With DFT (LDA), we obtain for cubic Ni3Rh (space group No. 221) a total magnetization of 2.13 μB per formula unit.